Formula, Space group, Method, Number of 4p electrons per germanium atom in filled states, Normalized first moment of the occupied Ge 4p projected density of states about the VBM [eV], Number of 2p electrons per oxygen atom in filled states, Normalized first moment of the occupied O 2p projected density of states about the VBM [eV]
CeGe₂O₆, C2/c, r2SCAN, 0.9, -3.48, 4.9, -1.71